Calculated properties

At the MACE-MPA-0 (machine-learned potential) level, triclinic Zn3MgCd2O6 (P1) shows a cell volume V of 164.7 Å³ and a number of formula units Z of 1.

According to r2SCAN, Pr4NS3Cl3 (P63mc) has a unit cell volume (22 atoms) of 531.7 Å³ and a volume per atom of 24.17 Å³.

At the PBE level, hexagonal SnPt2Lu (P63/mmc) shows a cell volume V of 160.3 Å³ and a number of formula units Z of 2.

At the PBEsol level, Ga4AlAsSb4 (R3m) shows a unit-cell volume (hexagonal axes) of 825.0 Å³, a number of atoms in the cell of 30 and a volume per atom of 27.50 Å³.

According to LDA, L12 FePd3 (Pm-3m) has a volume of the conventional unit cell of 54.46 Å³ and a number of formula units Z of 1.

At the MACE-MPA-0 (machine-learned potential) level, cubic PbF2 shows a conventional cell volume (12 atoms) of 217.2 Å³ and a volume per atom of 18.10 Å³.

At the LDA level, tetragonal AlNi5As (P4/mmm) shows a unit-cell volume of 79.87 Å³ and a number of atoms in the cell of 7.

According to r2SCAN, chalcopyrite AlAgSe2 has a conventional cell volume (Z = 4) of 393.1 Å³ and a volume per atom of 24.57 Å³.

At the PBEsol level, orthorhombic TaTi (Cmmm) shows a cell volume V of 68.05 Å³ and a number of atoms in the cell of 4.

At the r2SCAN level, trigonal Mo5Nb (P-3m1) shows a cell volume of 95.76 Å³ and a number of atoms in the cell of 6.

At the PBE0 level, Cd2P2O7 (C2/m) shows a unit-cell volume of 276.3 Å³ and a number of formula units Z of 2.

At the r2SCAN+D3(BJ) level, SnSbBr (P3m1) shows a cell volume V (Z = 1) of 96.91 Å³ and a volume per atom of 32.30 Å³.